DFT results

compound & symmetry & case & theory & result \\
\hline
rhombohedral NiSnF6 (nickel tin fluoride) & R-3 & temperature: 600 K & r2SCAN+U & grain-interior phonon thermal conductivity parallel to a at 100 nm grain size 2.7 W/(m K); b-axis κph within one 100 nm crystallite 2.7 W/(m K); c-axis lattice thermal conductivity of a single 100 nm grain 3.7 W/(m K) \\
orthorhombic BaMnN3 (barium manganese nitride) & Cmcm & (1 0 0) facet, t_film = 6.2 Å & HSE & theoretical band gap 0.00 eV \\